Simulation summary

HSE06 gives CrMoO3 (R-3) an ion-clamped dielectric constant of 6.75, a refractive index of 2.60, a double refraction of 0.127, a R (below Eg) of 0.197 and a high-frequency polarizability α∞ of 8.47 Å³ per formula unit.
HSE06 gives Y2FeSbO7 (Imma) an ion-clamped dielectric constant of 4.20, a refractive index of 2.05, a double refraction of 0.077, a R (below Eg) of 0.118 and a high-frequency polarizability α∞ of 16.5 Å³ per formula unit.
r2SCAN and r2SCAN+rVV10 gives Ba6PN2F3 (C2/m) (remark: has imaginary modes) an ion-clamped dielectric constant of 5.33, a refractive index of 2.31, a double refraction of 0.253, a R (below Eg) of 0.157, a high-frequency polarizability α∞ of 41.4 Å³ per formula unit and a highest infrared-active longitudinal optical mode frequency of 382 1/cm.
HSE06 predicts that ZnMnF5 (C2/c) has an ion-clamped dielectric constant of 2.40, a refractive index of 1.55, a double refraction of 0.116, a R (below Eg) of 0.046 and a high-frequency polarizability α∞ of 6.71 Å³ per formula unit.
r2SCAN and r2SCAN+rVV10 gives C18H6Mg3O12 (R-3) an ion-clamped dielectric constant of 3.09, an ε_ion of 2.20, a refractive index of 1.76, a double refraction of 0.367, a R (below Eg) of 0.075 and a high-frequency polarizability α∞ of 36.4 Å³ per formula unit.
HSE06 gives Pd3V2S8 (P-3m1) an ion-clamped dielectric constant of 7.46, a refractive index of 2.73, a double refraction of 0.370, a R (below Eg) of 0.215 and a high-frequency polarizability α∞ of 46.9 Å³ per formula unit.
r2SCAN+rVV10 and HSE06 predicts that C14H24Cl12MnN8Nb6 (Fm-3m) has an ion-clamped dielectric constant of 3.34, an ε_ion of 1.23, a refractive index of 1.83, a double refraction of 0.000, a R (below Eg) of 0.086 and a high-frequency polarizability α∞ of 94.9 Å³ per formula unit.
HSE06 predicts that Sr2MnZrO6 (Fm-3m) has an ion-clamped dielectric constant of 4.94, a refractive index of 2.22, a double refraction of 0.000, a R (below Eg) of 0.144 and a high-frequency polarizability α∞ of 16.8 Å³ per formula unit.
HSE06 predicts that ZnCr2O7 (P21) has an ion-clamped dielectric constant of 3.11, a refractive index of 1.76, a double refraction of 0.173, a R (below Eg) of 0.076 and a high-frequency polarizability α∞ of 15.8 Å³ per formula unit.
r2SCAN and HSE06 predicts that CsPd2F5 (Imma) has an ion-clamped dielectric constant of 2.88, an ε_ion of 3.13, a refractive index of 1.70, a double refraction of 0.095, a R (below Eg) of 0.067 and a high-frequency polarizability α∞ of 12.6 Å³ per formula unit.
r2SCAN and r2SCAN+rVV10 gives Cd4TeSe3 (Pmm2) an ion-clamped dielectric constant of 6.85, an ε_ion of 3.33, a refractive index of 2.62, a double refraction of 0.008, a R (below Eg) of 0.200 and a high-frequency polarizability α∞ of 37.7 Å³ per formula unit.
HSE06 predicts that K2PbCr2O8 (R-3m) has an ion-clamped dielectric constant of 3.48, a refractive index of 1.87, a double refraction of 0.207, a R (below Eg) of 0.091 and a high-frequency polarizability α∞ of 21.1 Å³ per formula unit.
HSE06 gives BaNd2CoO5 (Immm) an ion-clamped dielectric constant of 4.22, a refractive index of 2.05, a double refraction of 0.029, a R (below Eg) of 0.119 and a high-frequency polarizability α∞ of 16.7 Å³ per formula unit.
r2SCAN gives CaY2O4 (Cmcm) an ion-clamped dielectric constant of 3.84, an ε_ion of 22.8, a refractive index of 1.96, a double refraction of 0.087, a R (below Eg) of 0.105 and a high-frequency polarizability α∞ of 11.5 Å³ per formula unit.
HSE06 gives SrCu2O4 (I41/a) an ion-clamped dielectric constant of 6.24, a refractive index of 2.50, a double refraction of 0.598, a R (below Eg) of 0.183 and a high-frequency polarizability α∞ of 12.7 Å³ per formula unit.
HSE06 gives Ag4TeF10 (I4/m) an ion-clamped dielectric constant of 8.50, a refractive index of 2.92, a double refraction of 1.166, a R (below Eg) of 0.239 and a high-frequency polarizability α∞ of 35.1 Å³ per formula unit.